Calculated properties

Task: estimate the r²SCAN+rVV10 result for Tl2YBiSe4 [P2/m].
Answer: electron effective mass along an axis tilted 3 degrees from [101] 0.15 m0, conduction-band effective mass along b 0.20 m0 and electron effective mass along an axis tilted 9 degrees from [10−1] 0.80 m0

Q: What does r²SCAN+U give for YCu3Pd4O12 [Im-3]?
A: The electric field gradient Vzz at Y is 0.00 ×10²¹ V/m², the electric field gradient Vzz at Cu is -7.31 ×10²¹ V/m², the η of the EFG at Cu is 0.53, the magnitude of the Cu quadrupole coupling constant is 38.9 MHz, the highest pure quadrupole resonance frequency of copper is 20.3 MHz and the electric field gradient Vzz at O is -12.6 ×10²¹ V/m².

Task: estimate the DFT-PBEsol result for the (11-20) trigonal Ac2S2Te surface [P-3m1] (7.3 Å film).
Answer: surface formation energy 0.73 J/m^2

Task: estimate the DFT-r2SCAN result for rhombohedral CoAuGe2 [R-3m].
Answer: rigidity modulus 31.1 GPa, Young's modulus E 85.6 GPa, Poisson's ratio σ 0.38, volumetric mass density 10.4 g cm⁻³, inverse volume compressibility 109 GPa and universal elastic anisotropy index 5.4

Task: estimate the r²SCAN+rVV10 result for the (010) orthorhombic ordered Mg0.5Hg0.5Se surface [Pmn2_1].
Answer: surface formation energy 0.32 J/m^2

Task: estimate the DFT-r2SCAN result for La3FeInS7 [P63].
Answer: electron effective mass along c 2.4 m0

Task: estimate the DFT-r2SCAN result for orthorhombic Gd3InS6 [Pnnm].
Answer: avg. Bader charge (Gd) 1.94 e, avg. Bader charge (In) 1.44 e and avg. Bader charge (S) -1.21 e

Q: What does r²SCAN+D3(BJ) give for substitutional Rh on the Ti site (Rh_Ti) in monoclinic titanium trisulfide [P2_1/m] (1 in 8)?
A: The lattice parameter a is 5.011 angstrom, the unit-cell edge length b is 3.375 angstrom, the c-axis length is 8.858 angstrom, the average distance from the dopant site to its 8 nearest neighbors is 2.617 angstrom and the relative variation of the volume per atom is 1.121 %.